At the WC level, Mg2Zn3S4Se [Imm2] shows a unit cell volume of 432.5 Å³, a number of formula units Z of 2 and a volume per atom of 21.63 Å³.
At the PBE level, NaCu7O4 [C2/m, no. 12] shows a cell volume V (24 atoms) of 339.2 Å³.
At the r²SCAN level, ThAs [Pm-3m] shows a volume of the conventional unit cell of 48.68 Å³ and a number of formula units Z of 1.
At the r²SCAN level, indium triiodide [C2/m, no. 12] shows a unit cell volume (16 atoms) of 674.2 Å³ and a volume per atom of 42.14 Å³.
According to SevenNet-l3i5 (machine-learned potential), SrLiAl [P63/mmc] has a unit cell volume (12 atoms) of 340.1 Å³.
According to HSE06, FrLuO2 [P63/mmc, no. 194] has a volume of the unit cell (8 atoms) of 147.6 Å³.
According to PBE, monostrontium ruthenate [Imma, no. 74] has a unit cell volume (Z = 4) of 248.2 Å³.
At the PBEsol level, LaBiO2Te [P21/m] shows a unit cell volume of 226.1 Å³, a number of atoms in the cell of 10 and a volume per atom of 22.61 Å³.